K₄GeSe₄ [P-43n, No. 218], Se-on-Ge antisite (SeGe), 2a site (0, 0, 0), most favorable growth conditions for the defect
functional: r2SCAN+rVV10 with HSE06 band edges
remark: further charges may be stable
defect formation energy at mid-gap: 1.19 eV

β-MgMoO₄ [C2/m, No. 12], Mo-on-Mg antisite (MoMg), 4i site at (0.2, 0, 0.36), under the growth conditions most favorable for the defect
functional: r2SCAN with HSE06 band edges
defect formation energy at mid-gap: 0.48 eV